| crystal | symmetry | method | result |
|---|---|---|---|
| tetragonal Au6Cu | P4/mmm, tetragonal | r2SCAN meta-GGA | convex hull distance ΔE_hull 64 meV/atom; cohesive energy per atom 3.45 eV atom⁻¹; N(EF) 0.23 per eV per atom; bare electronic specific heat coefficient γ 3.78 mJ/(mol K²); calculated density 16.35 g/cm³; formation energy per atom including spin-orbit coupling 0.039 eV atom⁻¹ |
| tetragonal BaGe3Zn4 | P4/mmm, tetragonal | r2SCAN meta-GGA | convex hull distance ΔE_hull 33 meV/atom; cohesive energy per atom 2.71 eV atom⁻¹; N(EF) 0.22 per eV per atom; bare electronic specific heat coefficient γ 4.08 mJ/(mol K²); calculated density 6.39 g/cm³ |
| monoclinic AsBa6Cl3Se2 | C2/m, monoclinic | r²SCAN+rVV10 | convex hull distance ΔE_hull 4 meV/atom; cohesive energy per atom 4.38 eV atom⁻¹; N(EF) 0.32 per eV per atom; bare electronic specific heat coefficient γ 9.1 mJ/(mol K²); calculated density 4.72 g/cm³ |
| Ca4Pd3Ga | Pmm2 | r2SCAN meta-GGA | convex hull distance ΔE_hull 51 meV/atom; cohesive energy per atom 3.59 eV atom⁻¹; N(EF) 0.32 per eV per atom; bare electronic specific heat coefficient γ 6.00 mJ/(mol K²); calculated density 4.70 g/cm³ |
| Tl3PuBr8 | C222 | r²SCAN+rVV10 | convex hull distance ΔE_hull 99 meV/atom; cohesive energy per atom 2.97 eV atom⁻¹; N(EF) 0.46 per eV per atom; bare electronic specific heat coefficient γ 13.1 mJ/(mol K²); calculated density 5.69 g/cm³; formation energy per atom including spin-orbit coupling -1.059 eV atom⁻¹ |
| Sr4Al5Si6 | Cmc21 | r2SCAN meta-GGA | convex hull distance ΔE_hull 87 meV/atom; cohesive energy per atom 3.86 eV atom⁻¹; N(EF) 0.28 per eV per atom; bare electronic specific heat coefficient γ 9.9 mJ/(mol K²); calculated density 3.14 g/cm³ |
| cubic Ca6Mg23 | Fm-3m, cubic | r2SCAN meta-GGA | convex hull distance ΔE_hull 6 meV/atom; cohesive energy per atom 1.86 eV atom⁻¹; N(EF) 0.56 per eV per atom; bare electronic specific heat coefficient γ 38.3 mJ/(mol K²); calculated density 1.72 g/cm³ |
| tetragonal As5Cu6Mg2 | I4/mmm, tetragonal | r2SCAN meta-GGA | convex hull distance ΔE_hull 160 meV/atom; cohesive energy per atom 3.23 eV atom⁻¹; N(EF) 0.30 per eV per atom; bare electronic specific heat coefficient γ 9.1 mJ/(mol K²); calculated density 6.24 g/cm³ |
| AgBrF | C2/c | r2SCAN meta-GGA | convex hull distance ΔE_hull 20 meV/atom; cohesive energy per atom 2.50 eV atom⁻¹; N(EF) 0.32 per eV per atom; bare electronic specific heat coefficient γ 2.22 mJ/(mol K²); calculated density 5.21 g/cm³ |
| orthorhombic AgAu3Ca4 | Pmm2, orthorhombic | r2SCAN meta-GGA | convex hull distance ΔE_hull 4 meV/atom; cohesive energy per atom 3.40 eV atom⁻¹; N(EF) 0.61 per eV per atom; bare electronic specific heat coefficient γ 11.52 mJ/(mol K²); calculated density 6.98 g/cm³; formation energy per atom including spin-orbit coupling -0.721 eV atom⁻¹ |
| orthorhombic NdZn2 | Imma, orthorhombic | r2SCAN meta-GGA | convex hull distance ΔE_hull 0.0 meV/atom; N(EF) 0.82 per eV per atom; bare electronic specific heat coefficient γ 5.82 mJ/(mol K²); calculated density 7.21 g/cm³ |
| monoclinic As4CePaSr2 | P2/m, monoclinic | r²SCAN+rVV10 | convex hull distance ΔE_hull 11 meV/atom; cohesive energy per atom 4.91 eV atom⁻¹; N(EF) 0.26 per eV per atom; bare electronic specific heat coefficient γ 4.88 mJ/(mol K²); calculated density 6.19 g/cm³; formation energy per atom including spin-orbit coupling -1.499 eV atom⁻¹ |
| Pd12PtCu3 | P4/mmm | r2SCAN meta-GGA | convex hull distance ΔE_hull 10 meV/atom; cohesive energy per atom 4.21 eV atom⁻¹; N(EF) 1.15 per eV per atom; bare electronic specific heat coefficient γ 43.4 mJ/(mol K²); calculated density 12.01 g/cm³; formation energy per atom including spin-orbit coupling -0.048 eV atom⁻¹ |
| HfAuIn | I4/mmm | r2SCAN meta-GGA | convex hull distance ΔE_hull 105 meV/atom; cohesive energy per atom 4.47 eV atom⁻¹; N(EF) 0.24 per eV per atom; bare electronic specific heat coefficient γ 1.71 mJ/(mol K²); calculated density 12.47 g/cm³; formation energy per atom including spin-orbit coupling -0.425 eV atom⁻¹ |
| YScCTe | P-6m2 | r2SCAN meta-GGA | convex hull distance ΔE_hull 65 meV/atom; cohesive energy per atom 5.54 eV atom⁻¹; N(EF) 0.14 per eV per atom; bare electronic specific heat coefficient γ 1.32 mJ/(mol K²); calculated density 5.58 g/cm³; formation energy per atom including spin-orbit coupling -1.028 eV atom⁻¹ |
| trigonal AgAl3Ga7 | P3m1, trigonal | r2SCAN meta-GGA | convex hull distance ΔE_hull 115 meV/atom; cohesive energy per atom 2.94 eV atom⁻¹; N(EF) 0.33 per eV per atom; bare electronic specific heat coefficient γ 8.5 mJ/(mol K²); calculated density 5.70 g/cm³ |